Calculated properties

## SrIn2SnCl6 [R3]
r2SCAN+rVV10 results
Sn–Cl nearest-neighbor distance: 2.74 Å
Sr–Cl nearest-neighbor distance: 2.89 Å
In–Cl nearest-neighbor distance: 2.95 Å

## GeP2 [Pa-3]
r2SCAN meta-GGA results
NN P–P separation: 2.12 Å
Ge–P nearest-neighbor distance: 2.52 Å

## FePdPt2 [R3m]
r2SCAN meta-GGA results
Fe–Pt nearest-neighbor distance: 2.62 Å
NN Pd–Pd separation: 2.75 Å

## Mg2Rh2Ga [P4/mbm]
r2SCAN meta-GGA results
Rh–Ga nearest-neighbor distance: 2.43 Å
Mg–Rh nearest-neighbor distance: 2.67 Å

## CdZnSi2As4 [I-4]
r2SCAN meta-GGA results
Si–As nearest-neighbor distance: 2.36 Å
Zn–As nearest-neighbor distance: 2.48 Å
Cd–As nearest-neighbor distance: 2.61 Å

## La2YHfAs4 [P2/m]
r2SCAN+rVV10 results
Hf–As nearest-neighbor distance: 2.78 Å
Y–As nearest-neighbor distance: 2.88 Å
La–As nearest-neighbor distance: 2.99 Å

## Th3Si2 [P4/mbm]
r2SCAN meta-GGA results
NN Si–Si separation: 2.50 Å
Th–Si nearest-neighbor distance: 3.10 Å

## Ba2CuZn2 [C2/m]
r2SCAN meta-GGA results
Cu–Zn nearest-neighbor distance: 2.55 Å
Ba–Zn nearest-neighbor distance: 3.32 Å
Ba–Cu nearest-neighbor distance: 3.41 Å

## EuTc2O8 [P-3m1]
r2SCAN+rVV10 results
Tc–O nearest-neighbor distance: 1.69 Å
Eu–O nearest-neighbor distance: 2.38 Å

## Y3Au2In2 [Cmmm]
r2SCAN meta-GGA results
NN Au–Au separation: 2.78 Å
Au–In nearest-neighbor distance: 2.89 Å
Y–Au nearest-neighbor distance: 3.00 Å
Y–In nearest-neighbor distance: 3.32 Å

## Cs4RbReO6 [C2/m]
r2SCAN meta-GGA results
Re–O nearest-neighbor distance: 1.90 Å
Rb–O nearest-neighbor distance: 2.79 Å
Cs–O nearest-neighbor distance: 2.83 Å

## La2Pt3Zn6 [P-62m]
r2SCAN meta-GGA results
NN Zn–Zn separation: 2.52 Å
Pt–Zn nearest-neighbor distance: 2.56 Å
La–Pt nearest-neighbor distance: 3.13 Å

## Cs3SrNp2O9 [P-3m1]
r2SCAN meta-GGA results
Np–O nearest-neighbor distance: 1.97 Å
Sr–O nearest-neighbor distance: 2.55 Å
Cs–O nearest-neighbor distance: 3.10 Å

## zircon-type terbium chromate(V)
r2SCAN meta-GGA results
Cr–O nearest-neighbor distance: 1.69 Å
Tb–O nearest-neighbor distance: 2.32 Å

## Y2CoGa2 [C2/m]
r2SCAN meta-GGA results
Co–Ga nearest-neighbor distance: 2.43 Å
Y–Ga nearest-neighbor distance: 2.97 Å

## La6CN3F2 [C2/m]
r2SCAN meta-GGA results
La–N nearest-neighbor distance: 2.52 Å
La–C nearest-neighbor distance: 2.65 Å
La–F nearest-neighbor distance: 2.74 Å

## Na2UF6 [P-3]
r2SCAN+U results
U–F nearest-neighbor distance: 2.22 Å
Na–F nearest-neighbor distance: 2.30 Å

## MgAl2Te2Se2 [P1]
r2SCAN+rVV10 results
Al–Se nearest-neighbor distance: 2.41 Å
Mg–Se nearest-neighbor distance: 2.59 Å
Al–Te nearest-neighbor distance: 2.61 Å

## YPt6Ga [P4/mmm]
r2SCAN meta-GGA results
Pt–Ga nearest-neighbor distance: 2.74 Å
NN Pt–Pt separation: 2.74 Å
Y–Pt nearest-neighbor distance: 2.85 Å

## K2SnTeSe2 [P-1]
r2SCAN+rVV10 results
Sn–Se nearest-neighbor distance: 2.48 Å
Sn–Te nearest-neighbor distance: 2.80 Å
K–Se nearest-neighbor distance: 3.30 Å

## CsBeF3 [Pnma]
r2SCAN meta-GGA results
Be–F nearest-neighbor distance: 1.51 Å
Cs–F nearest-neighbor distance: 2.97 Å

## CsSbH2Br8 [P-1]
r2SCAN+rVV10 results
H–Br nearest-neighbor distance: 1.46 Å
Sb–Br nearest-neighbor distance: 2.57 Å
Cs–Br nearest-neighbor distance: 3.57 Å

## C19H14N4OS [P-1]
r2SCAN+rVV10 results
C–H nearest-neighbor distance: 1.08 Å
C–O nearest-neighbor distance: 1.23 Å
C–N nearest-neighbor distance: 1.33 Å
NN N–N separation: 1.35 Å
NN C–C separation: 1.38 Å
C–S nearest-neighbor distance: 1.73 Å

## Ba3P2O2S6 [P-3m1]
r2SCAN+rVV10 results
P–O nearest-neighbor distance: 1.52 Å
P–S nearest-neighbor distance: 2.05 Å
Ba–O nearest-neighbor distance: 2.62 Å
Ba–S nearest-neighbor distance: 3.12 Å